Calculated properties

| compound | space group | theory | result |
|---|---|---|---|
| ScSr2VO6 | P4/mmm | GGA-PBE | volume of the conventional unit cell 127.5 Å³; number of atoms in the cell 10 |
| SrGaSn2 | P4/nmm | r²SCAN | volume of the conventional unit cell (8 atoms) 232.4 Å³ |
| IrSbS | Pca2_1 | r²SCAN+rVV10 | volume of the conventional unit cell (12 atoms) 221.9 Å³ |
| CsS2O6 | Fd-3m | r²SCAN+D4 | volume of the conventional unit cell (Z = 8) 787.6 Å³ |
| La2MnAuN | P4/mmm | r²SCAN | volume of the conventional unit cell (5 atoms) 107.2 Å³ |
| K2VMnF6 | Fm-3m | GGA-PBEsol | volume of the conventional unit cell 568.2 Å³; number of formula units Z 4 |
| Ti5C4N | Immm | r²SCAN | volume of the conventional unit cell (20 atoms) 200.6 Å³ |
| A15 Nb3Au | - | r²SCAN+rVV10 | volume of the conventional unit cell (Z = 2) 140.8 Å³ |
| AcAg2BS4 | I222 | GGA-PBEsol | volume of the conventional unit cell 309.4 Å³; number of atoms in the cell 16; volume per atom 19.34 Å³ |
| CsK2Na3Mo6O12 | P-3m1 | r²SCAN+U | volume of the conventional unit cell 316.3 Å³; number of atoms in the cell 24 |
| Er2ReB6 | Pbam | r²SCAN | volume of the conventional unit cell (Z = 4) 380.9 Å³; volume per atom 10.58 Å³ |
| Bi4Cu4Se9 | Pnma | r²SCAN | volume of the conventional unit cell 1661 Å³; number of atoms in the cell 68 |